crystal & symmetry & method & conventional cell volume (Z = 1) [Å³] \\
\hline
Sr3GaO & Pm-3m & PET-OMAD-S (machine-learned potential) & 130.3 \\